Simulation summary

Y2ZrO5 (P21/c) by r2SCAN meta-GGA → Debye-averaged speed of sound 4.22 km s⁻¹, maximum speed of sound in any direction 7.70 km s⁻¹, minimum sound velocity over all directions 3.42 km s⁻¹, characteristic acoustic impedance of the polycrystalline material 37.9 MRayl, Cahill minimum thermal conductivity κ_min at room temperature 1.18 W/(m·K)